Calculated properties

## O6 Rb2 Te1 Ti1 (R3, #146)
r2SCAN results
net magnetic moment: 0.00 μB per formula unit

## C12 Ca4 Pd3 (P-3m1, #164)
r2SCAN results
net magnetic moment: 0.00 μB per formula unit